Calculated properties

compound, space group, method, bulk modulus [GPa]
SnSi9, R3m, PBEsol, 84
VTi3SiC2, "Cmcm, orthorhombic", PBEsol, 206